DFT results

According to PBE+U, CsBaFeO3 [Cmce] has a cell volume V (48 atoms) of 958.1 Å³ and a volume per atom of 19.96 Å³.

According to r2SCAN, FeCo4Ga [P3m1] has a unit cell volume (Z = 1) of 68.70 Å³.

At the PET-OMat-S (machine-learned potential) level, SiGe7 [I-42m] shows a unit cell volume of 374.7 Å³, a number of formula units Z of 2 and a volume per atom of 23.42 Å³.

According to r2SCAN, FeAlGe2 [P-3m1] has a unit cell volume (80 atoms) of 1434 Å³.

According to r²SCAN+rVV10, Ru5Pt [P-6m2] has a unit cell volume (Z = 1) of 82.17 Å³.

According to HSE06, HfGa2Al3 [P-4m2] has a unit cell volume (Z = 1) of 107.9 Å³.

At the r²SCAN+rVV10 level, Sc3SbSe6 [C2/m] shows a unit cell volume (20 atoms) of 508.2 Å³ and a volume per atom of 25.41 Å³.

According to PBEsol, Ru2RhPt [I4/mmm] has a unit cell volume (8 atoms) of 110.1 Å³ and a volume per atom of 13.76 Å³.

According to r²SCAN50, Cs6AgAuO2 [P-6m2] has a cell volume (Z = 1) of 402.4 Å³.

According to PBEsol, Ga3AlSbAs3 [Amm2] has a unit cell volume of 386.2 Å³ and a number of atoms in the cell of 16.

At the SevenNet-l3i5 (machine-learned potential) level, Ba2Mg6GaSi2 [Cm] shows a volume of the unit cell of 1191 Å³ and a number of atoms in the cell of 44.

At the r2SCAN level, ScGaN2 [P3m1] shows a cell volume V (80 atoms) of 912.0 Å³.

According to rev-vdW-DF2, alpha-SnSe [Pnma] has a unit cell volume of 218.8 Å³, a number of formula units Z of 4 and a volume per atom of 27.35 Å³.

At the HSE06 level, Zn4TeS3 [P-43m] shows a unit cell volume of 176.5 Å³ and a number of formula units Z of 1.

At the optB86b-vdW level, NaBO2 [R-3c] shows a cell volume V (hexagonal axes, Z = 18) of 781.9 Å³.

At the r²SCAN+U level, Ba7Ca2Mn5O20 [Amm2] shows a cell volume of 2013 Å³ and a number of atoms in the cell of 136.

According to r2SCAN, SrCo2Ga3Al6 [P6/mmm] has a unit-cell volume of 207.6 Å³ and a number of formula units Z of 1.

According to rev-vdW-DF2, WReTe4 [P-6m2] has a cell volume V (6 atoms) of 153.8 Å³ and a volume per atom of 25.63 Å³.

At the PBEsol level, CdCr2S4 thiospinel shows a volume of the conventional unit cell of 1048 Å³ and a number of formula units Z of 8.

At the r2SCAN level, Cr3Si-type Nb3Si shows a unit cell volume of 132.5 Å³, a number of formula units Z of 2 and a volume per atom of 16.57 Å³.

At the r²SCAN+rVV10 level, NdAsO3 [P2_1/m] shows a unit cell volume (Z = 2) of 133.7 Å³.

At the r²SCAN0 level, RbBa3TaO6 [R-3c] shows a cell volume (hexagonal axes, Z = 6) of 1167 Å³.

At the r²SCAN+rVV10 level, Cs2CrI4 [P4/mmm] shows a volume of the conventional unit cell (Z = 1) of 352.0 Å³ and a volume per atom of 50.28 Å³.

At the PET-OMat-S (machine-learned potential) level, Ti3SnS8 [P-4m2] shows a cell volume of 236.9 Å³ and a number of formula units Z of 1.

At the r2SCAN level, BaZr4(AsO4)6 [R-3] shows a unit cell volume (hexagonal axes) of 1707 Å³ and a number of formula units Z of 3.

At the r2SCAN level, tetragonal SrWO4 shows a unit-cell volume of 354.1 Å³ and a number of formula units Z of 4.

At the LDA level, gamma-GaSe shows a unit cell volume (hexagonal axes, Z = 6) of 280.6 Å³ and a volume per atom of 23.38 Å³.

According to r2SCAN, RuSn2 [I4/mcm] has a unit cell volume of 235.5 Å³ and a number of formula units Z of 4.

According to r²SCAN+rVV10, Bi2FeMoO7 [Cc] has a cell volume V (Z = 4) of 588.7 Å³.

At the r2SCAN level, LaCuIn [P-62m] shows a unit-cell volume (Z = 3) of 211.7 Å³.

At the r²SCAN+rVV10 level, KAg2Cl3 [Immm] shows a unit-cell volume (Z = 2) of 292.9 Å³.

At the PET-OMat-S (machine-learned potential) level, In3NAs2 [P3m1] shows a conventional cell volume of 297.2 Å³ and a number of formula units Z of 2.